With r2SCAN+rVV10, we obtain for (HfO2)0.454(TiO2)0.335(Al2O3)0.081(ZrO2)0.13 glass (remark: a learned potential made the glass) a phonon entropy Sph (T = 300 K) of 2.18 k_B per atom and a zero-point vibrational energy (ZPVE) of 73.2 meV per atom.